PdGeAs$_{2}$ (Cc, #9) was studied in r2SCAN+rVV10, where its magnetization M equals 0.00 μ_B/atom.
Eu$_{2}$BN$_{2}$Cl (R-3m, #166) was studied in DFT-HSE06, where its calculated smallest direct gap equals 1.78 eV.
PdPtTa$_{2}$ (Cmmm, #65) was studied in HSEsol, where its lowest optical-branch frequency at the BZ center (negative for an imaginary mode) equals 59.34 1/cm.
a-Co$_{51}$Cr$_{34}$B$_{15}$ was studied in DFT-r2SCAN (remark: a learned potential made the glass), where its harmonic phonon specific heat at 500 K equals 0.479 kJ/(kg K) and its harmonic phonon specific heat at 600 K equals 0.487 kJ/(kg K).